KSeO3F (P-3m1, no. 164) / HSE06 / calculated smallest direct band-gap energy E_g,dir: 5.68 eV / calculated E_g^SOC: 5.68 eV
NaCaI3 (R3c, no. 161) / r2SCAN / calculated smallest direct band-gap energy E_g,dir: 4.76 eV